{"compound": "SnPt2Y", "space_group": "P63/mmc, hexagonal", "method": "PBEsol + SOC", "ρ (I ∥ a) at 300 K [uOhm cm]": 16, "c-axis resistivity at 300 K [uOhm cm]": 48}
{"compound": "Sn2Rh2Sr", "space_group": "P4/nmm, tetragonal", "method": "r2SCAN meta-GGA", "ρ (I ∥ a) at 300 K [uOhm cm]": 28, "c-axis resistivity at 300 K [uOhm cm]": 86}
{"compound": "Nb3Te2", "space_group": "I4/mmm, tetragonal", "method": "r2SCAN meta-GGA", "ρ (I ∥ a) at 300 K [uOhm cm]": 25, "c-axis resistivity at 300 K [uOhm cm]": 370}
{"compound": "TiNiP", "space_group": "Pnma", "method": "r2SCAN meta-GGA", "ρ (I ∥ a) at 300 K [uOhm cm]": 62, "ρ (I ∥ b) at 300 K [uOhm cm]": 120, "c-axis resistivity at 300 K [uOhm cm]": 93}
{"compound": "Au2Ca", "space_group": "Imma, orthorhombic", "method": "r2SCAN meta-GGA", "ρ (I ∥ a) at 300 K [uOhm cm]": 10, "ρ (I ∥ b) at 300 K [uOhm cm]": 19, "c-axis resistivity at 300 K [uOhm cm]": 13}
{"compound": "Al2YGe2", "space_group": "P-3m1, trigonal", "method": "r2SCAN meta-GGA", "ρ (I ∥ a) at 300 K [uOhm cm]": 13, "c-axis resistivity at 300 K [uOhm cm]": 120}